First-principles data

Our DFT code (r²SCAN) predicts that Mg-doped CuAlO2 (10^17.5 cm⁻³) grown at 1100 °C with an anion share of 0.8 and a Cu share of 1 has a log₁₀ of the hole density in cm⁻³ of 19.28, a log10 of the number of compensating elementary charges per cm³ of 14.17 and a supersaturation of the dopant of -1.46 eV. VASP (PBEsol with hybrid band edges) gives Nb-doped (10^19.42 cm⁻³) WSe2 alloyed with 10% WS2 and grown at 1025 °C with an anion share of 0 a log₁₀ of the hole density in cm⁻³ of 18.53, a log₁₀ solid solubility (cm⁻³) of 20.53 and a supersaturation of the dopant of -0.661 eV. HSE06 defect energies in mass action predicts that GaSe (dopant: Zn, doping density: 10^18/cm³, growth: 900 °C at anion share 0.75) has a log₁₀ of the hole density in cm⁻³ of 16.17, a log₁₀ solid solubility (cm⁻³) of 18.14 and a supersaturation of the dopant of -0.0553 eV. HSE06 defect energies in mass action predicts that aluminum-doped 4H-SiC with a doping concentration of 10^17.58 cm⁻³, annealed at 1400 °C after growth at 1400 °C, an anion share of 1 and a hydrogen pressure of 10^−1 bar (remark: hydrogen from H2 or its compound with the anion, whichever gives it the lower chemical potential) has a log₁₀ of the hole density in cm⁻³ of 16.77 and a supersaturation of the dopant of -0.953 eV. HSE (33% exact exchange) defect energies in mass action gives ZnTe (dopant: P, doping density: 10^19.42/cm³, growth: 1000 °C at anion share 0.45) a log₁₀ of the hole density in cm⁻³ of 19.42 and a log10 of the number of compensating elementary charges per cm³ of 16.59. VASP (PBEsol with hybrid band edges) gives CuI grown in a hydrogen ambient (10^0 bar, 350 °C, anion share 0.4) with O at a doping level of 10^15.5 cm⁻³ (remark: hydrogen from H2 or its compound with the anion, whichever gives it the lower chemical potential) a log₁₀ of the hole density in cm⁻³ of 18.59, a thermal ionisation energy of the acceptor of 0.391 eV, a log₁₀ solid solubility (cm⁻³) of 18.65 and a supersaturation of the dopant of -0.426 eV. Our DFT code (r²SCAN) gives niobium-doped WSe2 with a dopant concentration of 10^20.6 cm⁻³, annealed at 700 °C after growth at 1100 °C, an anion share of 0.6 and a hydrogen partial pressure of 10^0 bar a log₁₀ of the hole density in cm⁻³ of 20.60, a thermal ionisation energy of the acceptor of 0.0823 eV, a log₁₀ solid solubility (cm⁻³) of 21.09 and a supersaturation of the dopant of -0.329 eV. Our DFT code (r²SCAN) gives (Be, Te) co-doped GaAs–25% AlAs (10^18.6 cm⁻³ Be, 10^17.55 cm⁻³ Te) annealed at 400 °C after growth at 400 °C in 10^−1 bar of hydrogen at anion share 1 a log₁₀ of the hole density in cm⁻³ of 18.56 and a supersaturation of the dopant of 0.00282 eV. Our DFT code (r²SCAN) predicts that ZnTe (dopant: P, doping density: 10^19.1/cm³, growth: 1000 °C at anion share 0.2) has a log₁₀ of the hole density in cm⁻³ of 19.10, a log10 of the number of compensating elementary charges per cm³ of 13.87 and a supersaturation of the dopant of -0.744 eV. Our DFT code (r²SCAN) gives WS2, doped with 10^17 cm⁻³ P, grown at 900 °C with anion share 0 a log₁₀ of the hole density in cm⁻³ of 16.78 and a supersaturation of the dopant of -0.417 eV. Our DFT code (r²SCAN) predicts that SnS with 50% SnSe, doped with 10^19.6 cm⁻³ K, grown at 650 °C with anion share 1 has a log₁₀ of the hole density in cm⁻³ of 20.34, a log10 of the number of compensating elementary charges per cm³ of 15.43 and a supersaturation of the dopant of 0.0417 eV. VASP (PBEsol with hybrid band edges) gives as-grown Si:B (B concentration 10^19.2 cm⁻³, growth at 1100 °C) a log₁₀ of the hole density in cm⁻³ of 19.20, a log10 of the number of compensating elementary charges per cm³ of 12.35, a log₁₀ solid solubility (cm⁻³) of 19.78 and a supersaturation of the dopant of -0.272 eV. VASP (PBEsol) predicts that SnO (dopant: Tl, doping density: 10^20.2/cm³, growth: 500 °C at anion share 1) has a log₁₀ of the hole density in cm⁻³ of 20.21, a thermal ionisation energy of the acceptor of 0.0606 eV, a log10 of the number of compensating elementary charges per cm³ of 15.28 and a supersaturation of the dopant of 0.156 eV. Our DFT code (r²SCAN) predicts that BAs (dopant: Be, doping density: 10^20.05/cm³, growth: 900 °C at anion share 0.5) has a log₁₀ of the hole density in cm⁻³ of 20.05, a thermal ionisation energy of the acceptor of 0.0464 eV, a log₁₀ solid solubility (cm⁻³) of 19.52 and a supersaturation of the dopant of 0.265 eV. VASP (PBEsol with hybrid band edges) predicts that Ge, doped with 10^20.16 cm⁻³ Ga, grown at 400 °C has a log₁₀ of the hole density in cm⁻³ of 20.16, a thermal ionisation energy of the acceptor of 0.00817 eV and a supersaturation of the dopant of 0.0217 eV. VASP (PBEsol with hybrid band edges) gives GaAs, doped with 10^19.7 cm⁻³ Be, grown at 800 °C with anion share 0.5 a log₁₀ of the hole density in cm⁻³ of 19.70 and a supersaturation of the dopant of -0.123 eV.